DFT results

r²SCAN predicts that IrNi₂Sc₃ in #164 has a μ0M of 0.017 T and a spin polarization at EF of -7 %.
r²SCAN+rVV10 predicts that hexagonal Nb₃Te₄(10-10) on rhombohedral B(01-12) (remark: this method failed a lab check: work of separation) has a work per unit area to separate the interface into two free surfaces of 1.83 J m⁻².
r²SCAN predicts that MoIr2 in Pnma has a Mo 4d PDOS at EF (states/eV/Mo atom) of 0.41 and an Ir 5d PDOS at EF (states/eV/Ir atom) of 0.32.
r²SCAN with HSE06 band edges predicts that interstitial N in GaAl3N4 in P-43m (in the growth that favours it most) (remark: further charges may be stable) has a formation energy at the VBM for charge state -3 of 19.32 eV.
r²SCAN+SOC gives PtLi₂H₂ in #71 (remark: The undoped crystal's own electrons and holes change the coefficient by 10 μV/K or more up to 10²¹ per cm³ at 300 K, up to 10²¹ at 600 K and up to 10²¹ at 900 K, and the second set's often at heavier doping and lower temperature too. Those values hang on the overlap, and on giving electrons and holes the same relaxation time. r2SCAN can close a real gap. HSE06 gives these bands no gap) an undoped Seebeck coefficient α at 300 K (scattering rate ∝ DOS) of 10 uV/K, an undoped Seebeck coefficient α at 600 K (scattering rate ∝ DOS) of 18 uV/K and an undoped Seebeck coefficient α at 900 K (scattering rate ∝ DOS) of 21 uV/K.
rev-vdW-DF2 predicts that SnTeSe in #164 (superlattice with a 2 + 2 repeat) has a density of states within about 0.4 eV of the Fermi energy of 0.598 states/eV per atom.
HSE gives Al on Mg's site in MgHgCd2Se4 in I-42m a (+/0) charge transition level above the VBM of 1.59 eV and a donor ionization energy (+/0) of 0.01 eV.
r²SCAN predicts that PdCuP₂O₇ in #5 has an electron effective mass of 5.40 m_e.
r²SCAN predicts that Pd₂LaSi₂ in #139 has a mean atoms-in-molecules (AIM) charge on La of 1.60 e, a mean atoms-in-molecules (AIM) charge on Pd of -0.75 e and a mean atoms-in-molecules (AIM) charge on Si of -0.05 e.
r²SCAN gives amorphous Co–Fe–Ta alloy (60 at.% Co, 22 at.% Fe and 18 at.% Ta) (remark: a learned potential made the glass) a mass per unit volume of 10.790 g/cc, a mean coordination number of 12.505, a bond length averaged over all bonds of 2.604 Å and an E_form of 0.054 eV/atom.
r²SCAN predicts that InAu₇Ca₂ in #115 has a reflectance at 450 nm of 46 %, a reflectance at 550 nm of 58 %, a reflectance at 633 nm of 66 % and a reflectance at 650 nm of 67 %.
HSE gives AgCu4(AsO4)3 in C2/c a largest unsigned sphere-projected magnetic moment among copper sites of 0.79 Bohr magnetons.
r²SCAN with HSE06 band edges predicts that silicon on the gallium site (Si_Ga) in ordered In₀.₂₅Ga₀.₇₅N in #8 (at (0.5, 0, 0.5), Wyckoff 2a) (remark: further charges may be stable) has a (+/0) charge transition level above the VBM of 2.16 eV and a donor ionization energy (+/0) of 0.02 eV.
r²SCAN predicts that Hf₂GeSb in #160 has a main component Vzz of the EFG tensor at Ge of 4.00 ×10²¹ V/m², an asymmetry parameter of the electric field gradient at Ge of 0.00, a Ge quadrupolar coupling magnitude of 18.9 MHz, a highest Ge NQR frequency of 3.16 MHz, a main component Vzz of the EFG tensor at Sb of 2.10 ×10²¹ V/m² and an asymmetry parameter of the electric field gradient at Sb of 0.00.
r²SCAN+rVV10 with HSE06 band edges predicts that a film of cubic SrZrO₃(110) on tetragonal InGaP₂(100) [zincblende (110)] has a barrier height for holes going from the film to the substrate of -2.76 eV and a barrier height for electrons going from the substrate to the film of 0.31 eV.
PET-OMat-S (machine-learned potential) predicts that the AlHg₂AgSe₄ (100) surface in #121 (6.0 Å thin film) has a specific surface energy of 0.24 J m⁻².
GGA-PBEsol predicts that ordered Cd₀.₇₅Zn₀.₂₅Se in #38 has a softest optical mode frequency at q = 0 (negative if unstable) of 32.78 cm-1.
r²SCAN gives LiMn8Al3B8 in P2/m a calculated Eg of 0.00 eV.
HSE predicts that AuLaO in #129 has a calculated Eg of 0.40 eV.
HSE gives C₁₂H₁₈IN in #4 a calculated smallest direct band-gap energy Eg,dir of 4.48 eV, a calculated Eg (with SOC) of 4.21 eV and a calculated direct gap Eg,dir with spin-orbit coupling included of 4.22 eV.
r²SCAN gives ordered NaGe₀.₅Si₀.₅S₂ in #31 an E(VB) − E(VB−1) of 0.00 eV.
r²SCAN predicts that Al₃NiCa₂ in #194 has a closest Ni–Al contact distance of 2.64 Å and a closest Ca–Al contact distance of 3.13 Å.
r²SCAN+SOC predicts that IrCrF₆ in #148 has a Cr orbital magnetic moment (spin quantization axis along c) of -0.004 Bohr magnetons, an Ir orbital magnetic moment (spin quantization axis along c) of 0.007 Bohr magnetons, an orbital moment of Cr for a-axis magnetisation of -0.004 Bohr magnetons and an orbital moment of Ir for a-axis magnetisation of 0.002 Bohr magnetons.
HSE gives URbBr₄ in #15 a largest unsigned sphere-projected magnetic moment among uranium sites of 2.67 Bohr magnetons.